When ScCuSn2 in Cmcm, no. 63 is calculated with r²SCAN, the permittivity at 633 nm (ε1) is -3.1 and the permittivity at 633 nm (ε2) is 24. When InAlSeS2 in Cmc21, no. 36 is calculated with r2SCAN+rVV10, the vibrational free energy (50 K) is 39 meV/atom, the vibrational free energy (100 K) is 36 meV/atom, the vibrational free energy (200 K) is 19 meV/atom, the vibrational free energy (298 K) is -8 meV/atom, the vibrational free energy (600 K) is -132 meV/atom and the vibrational free energy (1000 K) is -354 meV/atom. We ran GGA-PBEsol on ZrPd5Ga in P4/mmm, no. 123 (+1% uniaxial strain parallel to [001]) and found that its density of states within about 0.2 eV of the Fermi level is 0.180 states/eV per atom, its energy relative to the unstrained cell is 0.602 meV/atom and its uniaxial stress, positive in tension is 1.155 GPa. We ran r2SCAN+rVV10 on P42/mnm IrO2(100) on Cm AlGa3N4(010) [wurtzite (11-20)] (remark: this method failed a lab check: work of separation) and found that its work of separation is 2.42 J/m². When Mo2SeS3 in P-6m2, no. 187 is calculated with r2SCAN and r2SCAN+rVV10, the highest polar longitudinal frequency is 468 cm-1. When AgAl2O2(AsO4) in C2/c is calculated with r²SCAN, the energy above hull is 70 meV/atom, the cohesive energy is 5.10 eV/atom and the density is 4.39 g/cm³. We ran PET-OMAD-S (machine-learned potential) on V2CuCS2 in P3m1, no. 156 and found that its bulk modulus is 164 GPa. We ran r2SCAN shifted to the HSE06 gap on K3NaZn2Sn2 in Pm, no. 6 and found that its refractive index at long wavelengths is 3.31, its electronic permittivity is 11.0, its refractive index at 589 nm is 4.47, its birefringence at long wavelengths is 0.818, its birefringence at 589 nm is 1.499 and its onset of direct absorption at 1 per μm is 0.85 eV. We ran r2SCAN with HSE06 band edges on Al replacing Be (Al_Be) in Be2Sn2As3P in C2, no. 5 (in the growth limit that most favours this defect) and found that its formation energy with Fermi level at valence band top (charge +1) is -0.19 eV and its formation energy with Fermi level at valence band top (charge 0) is 1.15 eV. We ran DD-RSH-CAM on H in an interstitial position (H_i) in ScAl3N4 in Cm, no. 8 and found that its transition level above valence band (+1/-1) is 3.61 eV and its transition level below conduction band (+1/-1) is 2.03 eV. When Sn replacing In (Sn_In) in BaInGaF6 in P3m1, no. 156 is calculated with r2SCAN with HSE06 band edges (remark: further charges may be stable), the zero phonon line (hole capture at charge -1) is 2.52 eV, the relaxation energy (hole capture at charge -1) is 2.11 eV, the mean phonon energy (hole capture at charge -1) is 27 meV and the classical barrier to nonradiative capture (hole capture at charge -1) is 0.02 eV. When Sr2ScGaO5 in Ima2 is calculated with r²SCAN, the powder d is 0.94 pm/V, the largest d with pump and harmonic polarised alike is 1.32 pm/V and the Miller ratio is 0.051 pm/V.